Simulation summary

formula, symmetry, method, RPA H₂ release energy [eV per molecule]
Na2PdH4, I4/mmm, the RPA on a reaction (on r2SCAN's orbitals), 0.49
MgZr₂H₆, R-3m, the RPA on a reaction (on r2SCAN's orbitals), 0.87